First-principles data

Sc2Te3 (space group R-3c) by AM05 → volume of the unit cell (hexagonal axes, Z = 6) 890.3 Å³
In4Se3S (space group R3m) by rVV10 → volume of the unit cell (hexagonal axes) 714.1 Å³, number of atoms in the cell 24
RbKCuVSe4 (space group C2) by r2SCAN+rVV10 → volume of the unit cell 443.8 Å³, number of formula units Z 2, volume per atom 27.74 Å³
CsCl-type CoTi by GGA-PBE → volume of the unit cell (2 atoms) 26.45 Å³
Ba2MnO2Sb2Zn2 (space group I4/mmm) by PET-OMat-S (machine-learned potential) → volume of the unit cell 401.7 Å³, number of formula units Z 2
BaSr3Pb4Bi4S2 (space group Amm2) by r²SCAN → volume of the unit cell 1042 Å³, number of atoms in the cell 28
GdKO2 (space group R-3m) by HSE → volume of the unit cell (hexagonal axes) 234.9 Å³, number of formula units Z 3
CaNNiP (space group P4/nmm) by MACE-MPA-0 (machine-learned potential) → volume of the unit cell (8 atoms) 110.0 Å³
AlCuLi4Se4 (space group I222) by r2SCANh → volume of the unit cell (20 atoms) 374.2 Å³
BiInO2Y6 (space group Fm-3m) by BEEF-vdW → volume of the unit cell (40 atoms) 895.9 Å³
NTi by rSCAN → volume of the unit cell (Z = 4) 75.94 Å³
Al by GGA-PBEsol → volume of the unit cell 64.77 Å³, number of atoms in the cell 4, volume per atom 16.19 Å³
Be2CrTe3 (space group P4_2/mmc) by r²SCAN → volume of the unit cell (12 atoms) 301.8 Å³
Li4O16Sn3V5 (space group P1) by r2SCAN+U → volume of the unit cell (28 atoms) 302.4 Å³
Co2IrNi (space group I4/mmm) by GGA-PBEsol → volume of the unit cell (8 atoms) 88.49 Å³
BiHO6Se2 (space group Cc) by r2SCAN+rVV10 → volume of the unit cell 565.6 Å³, number of formula units Z 4, volume per atom 14.14 Å³